First-principles data

Compound  Space group  Theory  Energy above the ground-state hull [meV/atom]  Energy of cohesion [eV/atom]  Total DOS at the Fermi energy [per eV per atom]  Unrenormalized Sommerfeld coefficient γ0 [mJ/(mol K²)]  Density ρ [g/cm3]
MnFeGe  P-3m1  r²SCAN  97  3.98  0.57  3.99  7.74